Formula; Symmetry; Functional; Remark; Result
YVB4; P6/mmm; DFT (LDA); -; "unit cell volume 55.44 Å³; number of atoms in the cell 6"
Ca3WO6; R-3; DFT-r2SCAN; -; "unit cell volume (hexagonal axes) 831.6 Å³; number of atoms in the cell 60"
La2Ni3PtSi4; P-4m2; DFT-r2SCAN; -; "unit cell volume 165.4 Å³; number of formula units Z 1"
ZnPb3Te4; R3m; SevenNet-0 (machine-learned potential); doubtful: it relaxed to a cell whose proportions differ from the given one's by over 8%; unit cell volume (hexagonal axes, 24 atoms) 995.7 Å³
Y6ScAlN8; C2/m; PET-MAD-S 1.6+D3(BJ) (machine-learned potential); -; "unit cell volume 427.7 Å³; number of atoms in the cell 32; volume per atom 13.36 Å³"
PbSiP2; R3m; PBE+D3(BJ); -; unit cell volume (hexagonal axes, 12 atoms) 305.4 Å³
alpha-W2C; P-3m1; DFT-PBEsol; -; "unit cell volume (Z = 1) 37.00 Å³; volume per atom 12.33 Å³"
LaAm4O(BO3)3; Cm; DFT-r2SCAN; -; unit cell volume (Z = 2) 523.4 Å³
TiNbRu2Co2; Imm2; r2SCAN+rVV10; -; "unit cell volume 163.2 Å³; number of atoms in the cell 12"
Sn2SbSe; P4mm; r2SCAN+rVV10; -; "unit cell volume 112.8 Å³; number of formula units Z 1"
RbTaOI3Br; P1; r2SCAN+D3(BJ); -; "unit cell volume 227.0 Å³; number of formula units Z 1"
Sr5Ge2N6; C2/c; DFT-HSE06; -; unit cell volume (Z = 4) 897.5 Å³
Cs2SnCl6; Fm-3m; DFT-PBEsol; -; unit cell volume (36 atoms) 1118 Å³
AgBSe2; I-42d; vdW-DF-C09; -; "unit cell volume 306.7 Å³; number of atoms in the cell 16"
ZrTaO4; P2_1/c; MACE-MPA-0 (machine-learned potential); -; "unit cell volume 151.5 Å³; number of atoms in the cell 12"
RuCuZn2; P4/mmm; r2SCAN+SOC; -; "unit cell volume (4 atoms) 51.54 Å³; volume per atom 12.89 Å³"